{"compound": "ScRhTe", "space_group": "F-43m, No. 216", "system": "300 K", "method": "r2SCAN", "median heat-carrier MFP [nm]": 47, "median group speed of heat-conducting phonon modes [km/s]": 2.5, "median τ of heat-carrying phonons [ps]": 17}